DFT results

1. Cr2ScYO8(100) surface in I-4m2, thickness t = 3.5 Å: HSE06 (remark: doubtful) conduction band minimum below the vacuum level 4.50 eV
2. MoTiSi in Pnma: r²SCAN unscreened Drude plasma energy 3.21 eV, smallest principal Drude plasma energy ħω_p 2.93 eV, energy of the lowest-lying plasmon 20.43 eV, solar absorptance of an opaque sample 43 %, visible light transmittance of a 10 nm film 18 %, width of the hyperbolic region 0.00 eV
3. Ta4Hf2C3P3 in C2/c: r²SCAN 11 component of the elastic stiffness tensor in Voigt notation 391 GPa, 12 component of the elastic stiffness tensor in Voigt notation 121 GPa, 13 component of the elastic stiffness tensor in Voigt notation 160 GPa, 22 component of the elastic stiffness tensor in Voigt notation 389 GPa, 23 component of the elastic stiffness tensor in Voigt notation 161 GPa, 33 component of the elastic stiffness tensor in Voigt notation 435 GPa
4. ordered AlSb0.75As0.25 in P-43m, Co substituting for Al (Co_Al), at the allowed chemical potentials that minimize its formation energy: r2SCAN+rVV10 with HSE06 band edges E_form at the VBM (q = +1) 2.37 eV, E_form at the VBM (q = 0) 2.25 eV, E_form at the VBM (q = -1) 2.55 eV, E_form at the VBM (q = -2) 4.08 eV